Within r2SCAN with HSE06 band edges, a-ZrO2 with a NbSi3 overlayer (remark: a learned potential made the glass; doubtful) is found to have a φ_Bp of 4.005 eV.
AlTa on amorphous ZrO2 was studied in r2SCAN with HSE06 band edges (remark: a learned potential made the glass; doubtful), where its φ_Bp equals 4.23 eV.
Within r2SCAN with hybrid band edges, an a-Sc0.8Ga0.2O1.5 gate dielectric on GaN (remark: a learned potential made the glass) is found to have a valence-band edge of GaN above that of Sc0.8Ga0.2O1.5 of 1.089 eV.
Within r2SCAN with HSE06 band edges, a-ZrO2 with a Pt3Co overlayer (remark: a learned potential made the glass; doubtful) is found to have a φ_Bp of 2.963 eV.
an a-Si0.7Sr0.3O1.7 gate dielectric on 4H-SiC was studied in r2SCAN with hybrid band edges (remark: a learned potential made the glass), where its valence-band edge of 4H-SiC above that of Si0.7Sr0.3O1.7 equals 2.645 eV.
Within r2SCAN with HSE06 band edges, BaOs on amorphous HfSiO4 (remark: a learned potential made the glass; doubtful) is found to have a φ_Bp of 5.11 eV.
a-HfO2 with a largely disordered CdNb overlayer, with 7 O/nm² at the interface was studied in r2SCAN with HSE06 band edges (remark: a learned potential made the glass; doubtful), where its φ_Bp equals 3.783 eV.
a-HfO2 with a largely disordered IrTi overlayer was studied in r2SCAN with HSE06 band edges (remark: a learned potential made the glass; doubtful), where its φ_Bp equals 3.964 eV.